We ran r2SCAN meta-GGA on monoclinic Pt$_{3}$RhCo$_{4}$ [C2/m, no. 12] and found that its heat of formation is -0.1 eV per atom.

As measured, ZnTe (zincblende (B3), F-43m) has a formation enthalpy of -120 kJ/mol (298 K). We ran r2SCAN meta-GGA on hexagonal zinc telluride [P6$_{3}$mc, no. 186] and found that its heat of formation is -0.6 eV per atom.

When orthorhombic Na$_{2}$CsF$_{3}$ [Immm, no. 71] is calculated with WC (remark: doubtful: it includes the strain energy of another functional's geometry), the heat of formation is -2.7 eV per atom.

We ran r2SCAN meta-GGA on tetragonal Al$_{3}$Fe$_{4}$ [I4/mmm, no. 139] and found that its heat of formation is -0.2 eV per atom.

When monoclinic Nb$_{2}$ScO$_{6}$ [P2$_{1}$/c, no. 14] is calculated with r2SCAN meta-GGA, the heat of formation is -3.1 eV per atom.

We ran r2SCAN+SOC on orthorhombic AlB$_{3}$P$_{2}$Sb$_{2}$ [Cmm2, no. 35] and found that its heat of formation is 0.1 eV per atom.

We ran r2SCAN meta-GGA on Sc3Ag4Al4 [Immm] and found that its heat of formation is -0.3 eV per atom.

When orthorhombic RhCoFeV [Pmmm, no. 47] is calculated with DFT (PBEsol), the heat of formation is -0.2 eV per atom.